Pb7ZnTe8 (Pmmm) by hybrid DFT (HSE06) -> cell volume 532.4 Å³, number of atoms in the cell 16
NiPdB₂ (Pmn2₁) by DFT-PBEsol -> unit cell volume 72.44 Å³, number of atoms in the cell 8
Ca3PdAs4 (Immm) by hybrid DFT (HSE06) -> unit cell volume 390.6 Å³, number of formula units Z 2
SrCaTi2O6 (Cmcm) by rigid-ion Morse (force field) -> unit-cell volume 467.6 Å³, number of atoms in the cell 40, volume per atom 11.69 Å³
SrMg2P2 (P-3m1) by DFT (r2SCAN) -> unit-cell volume (Z = 1) 116.1 Å³
zinc hydroxide fluoride (Zn(OH)F) (Pnma) by r²SCAN+rVV10 -> unit cell volume (16 atoms) 146.7 Å³
BiNaTe₂ (Fd-3m) by r²SCAN+rVV10 -> unit cell volume (64 atoms) 2056 Å³
AlB₂N₃ (P3m1) by DFT (LDA) -> volume of the unit cell 43.31 Å³, number of formula units Z 1, volume per atom 7.219 Å³
InBP₂ (R3m) by DFT-PBEsol -> unit-cell volume (hexagonal axes, 12 atoms) 214.3 Å³
PtLi₂Sb (F-43m) by DFT (LDA) -> unit cell volume 240.7 Å³, number of atoms in the cell 16
Ga₂ZnAgBa (I-4m2) by DFT (r2SCAN) -> conventional cell volume (10 atoms) 226.9 Å³
SrLiAs (P63/mmc) by optPBE-vdW -> unit-cell volume (6 atoms) 144.6 Å³, volume per atom 24.10 Å³